r²SCAN+rVV10 run on TiGa2S4 in P-3m1 (remark: the magnetic order is undecided) finished: net magnetic moment = 0.00 μB per formula unit